{"compound": "CsMn₄S₈", "space_group": "R3̄m, no. 166", "method": "r2SCAN+rVV10", "average Bader charge of Cs [e]": 0.87, "average Bader charge of Mn [e]": 1.34, "average Bader charge of S [e]": -0.78}
{"compound": "Ba₄F₁₀Rb", "space_group": "I4/mmm, no. 139", "method": "r2SCAN", "average Bader charge of Rb [e]": 0.91, "average Bader charge of Ba [e]": 1.72, "average Bader charge of F [e]": -0.78}
{"compound": "ScZrPd", "space_group": "Cmcm", "method": "r2SCAN", "average Bader charge of Sc [e]": 1.49, "average Bader charge of Zr [e]": 0.32, "average Bader charge of Pd [e]": -1.80}
{"compound": "Sc2MgAg2Au2In", "space_group": "P-4m2", "method": "r2SCAN", "average Bader charge of Sc [e]": 1.61, "average Bader charge of Mg [e]": 1.58, "average Bader charge of Ag [e]": -0.85, "average Bader charge of Au [e]": -1.66, "average Bader charge of In [e]": 0.23}
{"compound": "Pd₈SSb₂", "space_group": "C2/m, no. 12", "method": "r2SCAN", "average Bader charge of Pd [e]": -0.11, "average Bader charge of Sb [e]": 0.62, "average Bader charge of S [e]": -0.40}
{"compound": "Cr3RuRh2", "space_group": "P4/mmm", "method": "r2SCAN", "average Bader charge of Cr [e]": 0.78, "average Bader charge of Ru [e]": -0.73, "average Bader charge of Rh [e]": -0.80}
{"compound": "La₂Pd₃PtSn₄", "space_group": "P4̄m2, no. 115", "method": "r2SCAN", "average Bader charge of La [e]": 1.62, "average Bader charge of Pd [e]": -0.94, "average Bader charge of Pt [e]": -1.22, "average Bader charge of Sn [e]": 0.20}
{"compound": "NiRhY₃", "space_group": "P2₁/m, no. 11", "method": "r2SCAN", "average Bader charge of Y [e]": 1.41, "average Bader charge of Ni [e]": -1.49, "average Bader charge of Rh [e]": -2.73}
{"compound": "Au₂MgSr₂", "space_group": "P4/mbm, no. 127", "method": "r2SCAN", "average Bader charge of Sr [e]": 1.34, "average Bader charge of Mg [e]": 0.70, "average Bader charge of Au [e]": -1.69}
{"compound": "Ti3NiIr2Zn2Al", "space_group": "Amm2", "method": "r2SCAN", "average Bader charge of Ti [e]": 1.46, "average Bader charge of Ni [e]": -1.54, "average Bader charge of Ir [e]": -2.15, "average Bader charge of Zn [e]": -0.09, "average Bader charge of Al [e]": 1.64}
{"compound": "Cu₂Mg₂Y", "space_group": "P2₁/m, no. 11", "method": "r2SCAN", "average Bader charge of Y [e]": 1.52, "average Bader charge of Mg [e]": 1.36, "average Bader charge of Cu [e]": -2.12}
{"compound": "BaKMnO₄", "space_group": "Pnma, no. 62", "method": "r2SCAN+U", "average Bader charge of K [e]": 0.86, "average Bader charge of Ba [e]": 1.64, "average Bader charge of Mn [e]": 1.93, "average Bader charge of O [e]": -1.11}